| formula | symmetry | functional | conduction-band effective mass [m_0] |
|---|---|---|---|
| C$_{26}$H$_{26}$Br$_2$N$_4$O$_2$ | P$\bar{1}$, no. 2 | r2SCAN+rVV10 | 2.40 |
| Ca$_2$N$_2$At | C2/c, no. 15 | r²SCAN | 1.40 |
| LiAlTeSe | Cc, no. 9 | r2SCAN+rVV10 | 0.40 |
| Al3Ga2N5 | I-4m2 | optPBE-vdW | 0.26 |
| Cs$_2$Li$_2$Cd$_2$TeSe$_3$ | C2, no. 5 | r²SCAN | 0.22 |
| K$_2$HfGe$_2$O$_7$ | C2/c, no. 15 | r²SCAN | 0.46 |
| K$_2$Mg$_2$PAs | P4mm, no. 99 | GGA-PBEsol | 0.17 |
| Be$_2$SnGeP$_2$As$_2$ | C2, no. 5 | TPSS | 0.33 |